{"compound": "AuCu₁₅Pt₄", "space_group": "P4/mmm, #123", "method": "r²SCAN", "states at the Fermi level per eV per atom of its element (Pt 5d)": 0.23, "states at the Fermi level per eV per atom of its element (Cu 3d)": 0.14, "states at the Fermi level per eV per atom of its element (Au 5d)": 0.049}
{"compound": "AlW₅Nb₆", "space_group": "Immm, #71", "method": "r²SCAN", "states at the Fermi level per eV per atom of its element (Nb 4d)": 0.47, "states at the Fermi level per eV per atom of its element (W 5d)": 0.47, "states at the Fermi level per eV per atom of its element (Al 3p)": 0.27}
{"compound": "Ir₂O₅", "space_group": "C2/c, #15", "method": "r²SCAN", "states at the Fermi level per eV per atom of its element (Ir 5d)": 0.68, "states at the Fermi level per eV per atom of its element (O 2p)": 0.28}
{"compound": "Pd₃ScSr₂As₄", "space_group": "P-4m2, #115", "method": "r²SCAN", "states at the Fermi level per eV per atom of its element (Sr 4d)": 0.16, "states at the Fermi level per eV per atom of its element (Sc 3d)": 0.52, "states at the Fermi level per eV per atom of its element (Pd 4d)": 0.38, "states at the Fermi level per eV per atom of its element (As 4s)": 0.033, "states at the Fermi level per eV per atom of its element (As 4p)": 0.38}
{"compound": "SnFe₄Nb", "space_group": "F-43m, #216", "method": "r²SCAN", "states at the Fermi level per eV per atom of its element (Nb 4d)": 0.20, "states at the Fermi level per eV per atom of its element (Fe 3d)": 0.20, "states at the Fermi level per eV per atom of its element (Sn 5s)": 0.017, "states at the Fermi level per eV per atom of its element (Sn 5p)": 0.12}
{"compound": "Ti2Ta4C3S3", "space_group": "C2/c", "method": "r²SCAN", "states at the Fermi level per eV per atom of its element (Ti 3d)": 0.64, "states at the Fermi level per eV per atom of its element (Ta 5d)": 0.42, "states at the Fermi level per eV per atom of its element (C 2p)": 0.058, "states at the Fermi level per eV per atom of its element (S 3p)": 0.089}
{"compound": "Al₂Ni₄La₂Ca", "space_group": "C2/m, #12", "method": "r²SCAN", "states at the Fermi level per eV per atom of its element (Ca 3d)": 0.25, "states at the Fermi level per eV per atom of its element (La 5d)": 0.77, "states at the Fermi level per eV per atom of its element (La 4f)": 0.065, "states at the Fermi level per eV per atom of its element (Ni 3d)": 0.41, "states at the Fermi level per eV per atom of its element (Al 3p)": 0.46}
{"compound": "Rh₄Ti₂ZrAs₄", "space_group": "Pm, #6", "method": "r²SCAN", "states at the Fermi level per eV per atom of its element (Zr 4d)": 0.62, "states at the Fermi level per eV per atom of its element (Ti 3d)": 1.36, "states at the Fermi level per eV per atom of its element (Rh 4d)": 0.71, "states at the Fermi level per eV per atom of its element (As 4s)": 0.020, "states at the Fermi level per eV per atom of its element (As 4p)": 0.27}
{"compound": "FeMn₂", "space_group": "P-62m, #189", "method": "r²SCAN", "states at the Fermi level per eV per atom of its element (Mn 3d)": 0.18, "states at the Fermi level per eV per atom of its element (Fe 3d)": 0.34}
{"compound": "Sn₅Ni₂Mg₄", "space_group": "P2/m, #10", "method": "r²SCAN", "states at the Fermi level per eV per atom of its element (Ni 3d)": 0.37, "states at the Fermi level per eV per atom of its element (Sn 5s)": 0.071, "states at the Fermi level per eV per atom of its element (Sn 5p)": 0.38}
{"compound": "TaNb3Ni2", "space_group": "Fmm2", "method": "r²SCAN", "states at the Fermi level per eV per atom of its element (Ta 5d)": 1.03, "states at the Fermi level per eV per atom of its element (Nb 4d)": 1.16, "states at the Fermi level per eV per atom of its element (Ni 3d)": 0.55}
{"compound": "Mg4HfZn5", "space_group": "P4/mmm", "method": "r²SCAN", "states at the Fermi level per eV per atom of its element (Hf 5d)": 0.83, "states at the Fermi level per eV per atom of its element (Zn 3d)": 0.006}